| compound | symmetry | method | occupation n_5p per Cs atom | centroid of the occupied Cs 5p PDOS (E_VBM = 0) [eV] | occupation n_5d per Au atom | centroid of the occupied Au 5d PDOS (E_VBM = 0) [eV] | occupation n_6s per Bi atom | centroid of the occupied Bi 6s PDOS (E_VBM = 0) [eV] |
|---|---|---|---|---|---|---|---|---|
| Bi2AuCs5 | R-3m, No. 166 | r2SCAN+rVV10 | 6.0 | -10.14 | 9.8 | -3.70 | 1.8 | -9.69 |